KCuS in Pnma by strained cells' levels (r2SCAN, without spin-orbit coupling) => electrons' deformation potential 1.7 eV
tetragonal Sr2ZnGe2O7 in P-42_1m by strained cells' levels (r2SCAN, without spin-orbit coupling) => electrons' deformation potential 2.2 eV
orthorhombic PdSeS in Pca2_1, temperature: 900, bands: hse06, carriers: electrons, doping: 19 by strained cells' levels (r2SCAN, without spin-orbit coupling) => electrons' deformation potential 3.0 eV
cubic AcAs in Fm-3m, temperature: 900, bands: hse06, carriers: electrons, doping: 19 by strained cells' levels (r2SCAN, without spin-orbit coupling) => electrons' deformation potential 4.6 eV